Computed values

Calculations on Cs2PdH4F10 (space group P21/c) with r2SCAN yield a computed smallest direct band-gap energy Eg,dir of 2.63 eV.
Calculations on MgScTiS4 (space group Imma) with SevenNet-0 (machine-learned potential) yield an E_form of -1.6 eV/atom.
Calculations on the (100) surface of CrO2F2 (space group P21/c) (ending in O over O and Cr, from the bulk band edges) with HSE06 yield a conduction band minimum below the vacuum level of 5.8 eV.
Calculations on the N-Mg pair (NO–MgHf) in baddeleyite-type HfO2 with HSE06 yield an E(2+/+) - E_VBM of 1.99 eV, an E_CBM - E(2+/+) of 3.69 eV, an E(+/0) - E_VBM of 2.22 eV, an E_CBM - E(+/0) of 3.47 eV, an E(0/3−) - E_VBM of 2.57 eV and an E_CBM - E(0/3−) of 3.12 eV.
Calculations on InGa3As2Sb2 (space group Amm2) (at a pressure of 6 GPa) with PBEsol yield a lowest optical phonon frequency at Γ (imaginary shown as negative) of 22.42 cm⁻¹.
Calculations on RaSrCe2O6 (space group P21/m) with r2SCAN yield a mean Bader atomic volume of radium of 26.3 Å^3, a mean Bader atomic volume of strontium of 18.4 Å^3, a mean Bader atomic volume of cerium of 15.5 Å^3 and a mean Bader atomic volume of oxygen of 15.6 Å^3.
Calculations on SrMg2Zn9 (space group R-3m) with r2SCAN yield a Sr 4d partial density of states at the Fermi level per eV per Sr atom of 0.57 and a Zn 3d partial density of states at the Fermi level per eV per Zn atom of 0.007.
With r2SCAN, we obtain for ScMgB4 (space group P6/mmm) a closest B–B contact distance of 1.80 Å, a shortest Sc–B bond length of 2.50 Å and a shortest Mg–B bond length of 2.53 Å.
Calculations on Ba6BiAs2P (space group P21/c) with r2SCAN+rVV10 yield an EFG Vzz (Bi) of 33.2 ×10²¹ V/m², a η of the EFG at Bi of 0.66, a magnitude of e²qQ/h at the Bi site of 338 MHz, a maximum bismuth nuclear quadrupole resonance (NQR) frequency of 54.3 MHz, an EFG Vzz (As) of -4.92 ×10²¹ V/m² and a η of the EFG at As of 0.76.
Calculations on Mg4IrBi (space group C2/c) with r2SCAN yield a computed fundamental gap including spin–orbit effects of 0.00 eV.
With PBEsol, we obtain for In2AlPSb2 (space group Cm) (at 1 GPa) (remark: without LO-TO splitting) a highest-frequency Γ mode without LO–TO splitting of 414 cm⁻¹.
With r2SCAN, we obtain for BaPd2InSn (space group P4/nmm) an E_form of -0.7 eV/atom.
With r2SCAN+rVV10, we obtain for Na2LiY3Se6 (space group C2/m) a computed smallest direct band-gap energy Eg,dir of 2.63 eV.
Calculations on Pt8Cu2Sn (space group C2/m) with r2SCAN yield an absorption cross section per unit volume of a small sphere in water from 400 to 700 nm of 15 μm²/μm³ and an absorption cross section per unit volume of a small sphere in water from 700 to 1350 nm of 3.0 μm²/μm³.
With r2SCAN, we obtain for ScZrB4 (space group Immm) an elastic constant C11 of 553 GPa, an elastic constant C12 of 48.5 GPa, an elastic constant C13 of 91.7 GPa, an elastic constant C22 of 547 GPa, an elastic constant C23 of 92.3 GPa and an elastic constant C33 of 424 GPa.
With r2SCAN+rVV10, we obtain for Cs2ZnHfS4 (space group Fddd) a net magnetization of 0.0 Bohr magnetons per atom.
With RPA@r2SCAN, we obtain for Zr4WN4 (space group I4/m) an E_form of -1.5 eV/atom.
With PBEsol, we obtain for Fe8Al (space group I4/mmm) a spin-resolved e-ph coupling parameter λ (minority spin) of 0.21 and an electron–phonon transport coupling constant λtr for minority-spin carriers of 0.20.
Calculations on AgNiF3 (space group R-3c) with r2SCAN+U yield an energy above the hull (EAH) of 0.0 meV/atom and a calculated density of 6.10 g/cc.
Calculations on rhombohedral perovskite CsGeI3(11-20) covered by cubic Y3Al5O12(110) with r2SCAN+rVV10 yield a shortest distance across the interface of 2.67 Å.
Calculations on KY(CO3)2 (space group C2/c) with r2SCAN yield a net magnetization of 0.0 Bohr magnetons per atom.
Calculations on holes in the valence band of Bi2O2(SO3) (space group P1) with r2SCAN + spin-orbit coupling yield a Seebeck coefficient (1e+18 cm⁻³ doping, 300 K) of 520 μV K⁻¹, a Seebeck coefficient (1e+19 cm⁻³ doping, 300 K) of 324 μV K⁻¹, a Seebeck coefficient (1e+20 cm⁻³ doping, 300 K) of 144 μV K⁻¹ and a Seebeck coefficient (1e+21 cm⁻³ doping, 300 K) of 47 μV K⁻¹.
Calculations on HfNiRhCu (space group Pmmm) with r2SCAN yield a spectral reflectance R(λ) at 450 nm of 62 %, a spectral reflectance R(λ) at 550 nm of 63 %, a spectral reflectance R(λ) at 633 nm of 62 % and a spectral reflectance R(λ) at 650 nm of 62 %.
With r2SCAN, we obtain for ordered Hf0.25Zr0.75Co2 (space group R3m) a Hf 5d electron count per atom (filled states) of 3.1, a centre of gravity of the occupied Hf 5d states with respect to the Fermi energy of -2.74 eV, a Zr 4d electron count per atom (filled states) of 3.2, a centre of gravity of the occupied Zr 4d states with respect to the Fermi energy of -2.67 eV, a Co 3d electron count per atom (filled states) of 7.8 and a centre of gravity of the occupied Co 3d states with respect to the Fermi energy of -2.52 eV.
Calculations on CuAg (space group Pmmn) with AM05 yield a density of states within about 0.2 eV of the Fermi energy of 0.295 states/eV per atom and a mean Fermi velocity ⟨vF⟩ of 9.763 10⁵ m/s.
With optB88-vdW, we obtain for a (001)-oriented film of Ti2NbGe6 (film thickness ca. 14 Å, {0001} surface in the underlying hexagonal setting) an electron work function of 4.0 eV.
With r2SCAN, we obtain for Mg8InSn4 (space group Pm-3m) a modulus of rigidity (G) of 17.3 GPa, a Young's modulus of elasticity of 46.0 GPa, a ν of 0.33, a calculated density of 3.96 g/cc, a bulk modulus B of 44.9 GPa and a universal anisotropy factor AU of 0.21.
With r2SCAN, we obtain for ScNbO4 (space group C2/m) a modulus of rigidity (G) of 54 GPa and a Young's modulus of elasticity of 147 GPa.
Calculations on Sb2Se (space group P-3m1) with r2SCAN+rVV10 yield a real part ε1 of the complex permittivity for 633 nm light of 14 and an Im(ε) at 633 nm of 38.
With r2SCAN, we obtain for BaAg2MnS4 (space group I222) an Ag magnetic moment of -0.07 Bohr magnetons, a Mn magnetic moment of 3.33 Bohr magnetons and a S magnetic moment of -0.08 Bohr magnetons.
Calculations on Mg substituting for Al in B20 PtAl (space group P213) (25% Mg) with WC yield a density of states within about 0.4 eV of the Fermi energy of 0.364 states/eV per atom.
Calculations on Ni3Cu7 (space group C2/m) (ε_biax = +3% in the (010) plane) with r2SCAN yield a cell volume per atom of 11 Å³ per atom.